With r²SCAN+rVV10, we obtain for the TaC(110)–RuAl(110) interface an interfacial work of separation of 4.22 J/m^2, an adhesion energy W_ad (capped at twice the metal's surface energy) of 4.22 J/m^2, a contact angle of 56 ° and a separation between the metal and substrate slabs of 1.89 Å.
With r2SCAN meta-GGA, we obtain for Co1 Ni1 Pd1 (I4mm, #107) a calculated E_g of 0.00 eV.